Simulation summary

Calculations on GaAlNAs in P-4m2 with hybrid DFT (HSE06) yield a lowest optical phonon at the zone centre (negative if imaginary) of 79.24 cm⁻¹.
With DFT (r2SCAN), we obtain for Mg3HgO4 in Pmn21 an electrons per atom (filled shells, Hg 5d) of 9.9, a band centre from the valence band top (filled shells, Hg 5d) of -4.85 eV, an electrons per atom (filled shells, O 2p) of 5.4 and a band centre from the valence band top (filled shells, O 2p) of -1.67 eV.
With DFT-PBEsol, we obtain for the Mg8Au3Sn2(0 1 0) surface in Cmmm (13.7 Å thick film) a surface energy of 0.85 J/m².
Calculations on Mg3Ag2Au in P4/mmm with DFT (r2SCAN) yield an elastic constant (C11) of 99.8 GPa, an elastic constant (C12) of 65.2 GPa, an elastic constant (C13) of 66.6 GPa, an elastic constant (C33) of 95.2 GPa, an elastic constant (C44) of 55.9 GPa and an elastic constant (C66) of 54.9 GPa.
Calculations on Tl4SiGeS10 in P1 with MS0 (remark: doubtful: it includes the strain energy of another functional's geometry) yield a formation energy of -0.21 eV per atom.
With r2SCAN+rVV10, we obtain for ThN(100) grown on ZnSe(100) a shortest distance across of 2.89 Å and an interface dipole of -1.36 eV.
With r2SCAN with HSE06 band edges, we obtain for H_i in BiMgVO5 in P2_1/c (in the growth environment that most promotes this defect) a formation energy with Fermi level at valence band top (charge +1) of -1.75 eV, a formation energy with Fermi level at valence band top (charge 0) of 1.45 eV and a formation energy with Fermi level at valence band top (charge -1) of 5.33 eV.
Calculations on C12H16AgBF4N4O2 in P-4 with r2SCAN+rVV10 yield a distance to the next valence band of 0.00 eV.
Calculations on Mg2OS in Pmmn with DFT (r2SCAN) yield a lowest optical phonon at the zone centre (negative if imaginary) of 118.9 cm⁻¹, a mean lattice thermal conductivity at 300 K of 9.020 W/(m K) and a mean lattice thermal conductivity at 300 K with a single isotope of each element of 9.298 W/(m K).
Calculations on RbNa2HoBr6 in C2 with r2SCAN+rVV10 yield a formation energy of -1.97 eV per atom.
With r2SCAN+rVV10, we obtain for the 121Sb Mössbauer spectrum of Mg3BiSb in P3m1 an isomer shift against InSb (Sb) of 1.21 mm/s, a quadrupole coupling (Sb) of -0.79 mm/s, a field gradient Vzz (Sb) of 1.81 ×10²¹ V/m² and a field gradient's asymmetry (Sb) of 0.00.
Calculations on Pb2NbO2(SeO3)2Cl in P21 (on the r2SCAN structure) with DD-r2SCANH with spin-orbit coupling yield a theoretical least direct gap of 4.66 eV.
With DFT (r2SCAN), we obtain for Y3Mg3CuAu2 in P-62m (remark: metallic, and in good metals electrons carry most of the heat) a bulk over shear modulus of 2.70, a longitudinal sound speed of 4.04 km/s, a transverse sound speed of 2.01 km/s, a mean sound speed of 2.26 km/s, a Debye temperature of 239 K and a minimum lattice thermal conductivity of 0.57 W/(m K).
Calculations on C18H4N2O4 in P2_1/c with hybrid DFT (HSE06) yield a theoretical least direct gap of 2.43 eV and a theoretical band gap with spin-orbit coupling of 2.40 eV.
Calculations on MgCdS2 in Pna21 with DFT (r2SCAN) yield a mean on site force constant (Mg) of 111 N/m, a mean on site force constant (Cd) of 95 N/m and a mean on site force constant (S) of 125 N/m.
With DFT (LDA), we obtain for NaCaSeCl in R3m a volume of 23.5 Å³ per atom.